- CuHg2GaS4 (I-4), Si substitutional on Ga: r2SCAN with HSE06 band edges donor level (+/0) above E_v 0.97 eV, donor level (+/0) below E_c 0.00 eV
- tetragonal sodium borohydride (P4_2/nmc), Cu at an interstitial site: HSE06 (remark: further charges may be stable) transition level (3+/+) above E_v 0.88 eV, transition level (3+/+) below E_c 6.74 eV, transition level (+/−) above E_v 6.08 eV, transition level (+/−) below E_c 1.53 eV
- C4H6N7NaO2 (P2_1/c), H vacancy defect, 4e site (0.49, 0.59, 0.25): r2SCAN+rVV10 with HSE06 band edges donor level (+/0) above E_v 2.76 eV, donor level (+/0) below E_c 2.27 eV, acceptor level (0/−) above E_v 4.21 eV, acceptor level (0/−) below E_c 0.82 eV
- α-platinum dioxide (P6_3mc), N substitutional on O, Wyckoff position 2b at (1/3, 2/3, 0.39): HSE06 acceptor level (0/−) above E_v 1.91 eV, acceptor level (0/−) below E_c 1.13 eV
- Sr2MgSb2 (Cmc2_1), Sb interstitial: r2SCAN+rVV10 with HSE06 band edges acceptor level (0/−) above E_v 0.69 eV, acceptor level (0/−) below E_c 0.68 eV
- pyrochlore Sc2Si2O7 (Fd-3m), interstitial O: r2SCAN with HSE06 band edges (remark: further charges may be stable) acceptor level (0/−) above E_v 3.00 eV, acceptor level (0/−) below E_c 2.67 eV, double acceptor level (−/2−) above E_v 3.08 eV, double acceptor level (−/2−) below E_c 2.59 eV
- CdSiAsP (I2_12_12_1), As vacancy defect: DD-RSH-CAM (remark: further charges may be stable) transition level (3+/+) above E_v 0.15 eV, transition level (3+/+) below E_c 1.69 eV, donor level (+/0) above E_v 0.59 eV, donor level (+/0) below E_c 1.25 eV, acceptor level (0/−) above E_v 0.85 eV, acceptor level (0/−) below E_c 0.99 eV
- SrGa2O4 (P21/c), Si on Ga's site, site 4e at 0.22 0.56 0.37: HSE06 (remark: further charges may be stable) donor level (+/0) above E_v 4.88 eV, donor level (+/0) below E_c 0.05 eV
- BaMo4O8(PO4)2 (I-42m), O vacancy defect, lattice site 8i, frac. coords [0.13, 0.13, 0.59]: r2SCAN with HSE06 band edges double donor level (2+/+) above E_v 0.34 eV, double donor level (2+/+) below E_c 2.87 eV, donor level (+/0) above E_v 1.18 eV, donor level (+/0) below E_c 2.04 eV, acceptor level (0/−) above E_v 2.82 eV, acceptor level (0/−) below E_c 0.39 eV
- indium nitride (F-43m), Sn substitutional on In: HSE06 (remark: further charges may be stable) donor level (+/0) above E_v 0.47 eV, donor level (+/0) below E_c 0.00 eV
- wurtzite InAs (P63mc), Zr on In's site: r2SCAN+rVV10 with HSE06 band edges donor level (+/0) above E_v 0.46 eV, donor level (+/0) below E_c 0.00 eV
- Li2ScIO6 (R3), Cr substitutional on Sc: DD-RSH-CAM transition level (0/3−) above E_v 5.61 eV, transition level (0/3−) below E_c 0.91 eV
- Mg6SnO8 (Fm-3m), N substitutional on O, 24e site (0.24, 0, 0): r2SCAN with HSE06 band edges (remark: The perfect crystal gains by a distortion that a defect or a carrier set off in another calculation, so it is probably unstable at 0 K, and these numbers are for the undistorted form) donor level (+/0) above E_v 1.23 eV, donor level (+/0) below E_c 4.34 eV, acceptor level (0/−) above E_v 2.47 eV, acceptor level (0/−) below E_c 3.10 eV
- silver gallium telluride (I-42d), Te vacancy defect: r2SCAN+rVV10 with HSE06 band edges transition level (2+/0) above E_v 0.04 eV, transition level (2+/0) below E_c 1.20 eV, acceptor level (0/−) above E_v 0.64 eV, acceptor level (0/−) below E_c 0.61 eV, double acceptor level (−/2−) above E_v 0.81 eV, double acceptor level (−/2−) below E_c 0.44 eV
- Sr2TeF2 (I4/mmm), Te-on-F antisite: r2SCAN with HSE06 band edges acceptor level (0/−) above E_v 1.07 eV, acceptor level (0/−) below E_c 2.05 eV
- Ba2Sn (Pnma), N substitutional on Sn: HSE06 donor level (+/0) above E_v 0.21 eV, donor level (+/0) below E_c 0.15 eV
- TeOF2 (P2_1), O-on-F antisite, 2a site at (0.3, 0.08, 0.17): HSE06 transition level (+/−) above E_v 2.24 eV, transition level (+/−) below E_c 3.45 eV
- CsMgH3 (R-3m), interstitial Li: HSE06 (remark: further charges may be stable) donor level (+/0) above E_v 3.59 eV, donor level (+/0) below E_c 0.09 eV
- fibrous red P (P-1), Si on P's site, site 2i at 0.08 0.42 0.07: r2SCAN+rVV10 with HSE06 band edges donor level (+/0) above E_v 0.82 eV, donor level (+/0) below E_c 1.52 eV, acceptor level (0/−) above E_v 1.26 eV, acceptor level (0/−) below E_c 1.08 eV
- SrMgSbF (P4/nmm), O substitutional on F: r2SCAN with HSE06 band edges acceptor level (0/−) above E_v 0.03 eV, acceptor level (0/−) below E_c 1.65 eV
- SrAu2S2 (I4_1/amd), Au-on-Sr antisite: r2SCAN+rVV10 with HSE06 band edges transition level (+/−) above E_v 0.59 eV, transition level (+/−) below E_c 1.83 eV, double acceptor level (−/2−) above E_v 2.38 eV, double acceptor level (−/2−) below E_c 0.04 eV
- cubic yttrium oxide (Ia-3), Cl substitutional on O: PBE0 donor level (+/0) above E_v 5.28 eV, acceptor level (0/−) above E_v 5.55 eV
- ordered Zr0.5Ti0.5O2 (P2/c), Zr-on-Ti antisite: r2SCAN with HSE06 band edges transition level (2+/0) above E_v 0.55 eV, transition level (2+/0) below E_c 4.20 eV
- NaErO2 (C2/c), C substitutional on O, on the 8f position with (x, y, z) = (0.21, 0.44, 0.21): r2SCAN with HSE06 band edges (remark: 4f levels left out) transition level (4+/3+) above E_v 2.01 eV, transition level (4+/3+) below E_c 3.86 eV, double acceptor level (−/2−) above E_v 4.34 eV, double acceptor level (−/2−) below E_c 1.53 eV